{"formula": "trigonal PdAuSn₂ intermetallic", "sg": "#164", "xc": "LDA", "remark": "doubtful", "Fermi velocity averaged over the Fermi surface [10⁵ m/s]": 9.579}
{"formula": "monoclinic Cd₂Zn intermetallic", "sg": "#12", "xc": "HSE06", "remark": "doubtful", "Fermi velocity averaged over the Fermi surface [10⁵ m/s]": 14.81}